Calculated properties

crystal  symmetry  theory  remark  result
VMnNi6  Fm-3m  r2SCAN+rVV10  -  cell volume (32 atoms) 350.4 Å³
cubic BSb  -  PBEsol  -  cell volume (Z = 4) 142.6 Å³
AlInN<sub>2</sub>  P-4m2, no. 115  r2SCAN+D4  -  cell volume (4 atoms) 50.73 Å³
Mn<sub>2</sub>SSe  P3m1, no. 156  PBEsol  not the ground state  cell volume (4 atoms) 91.94 Å³; volume per atom 22.98 Å³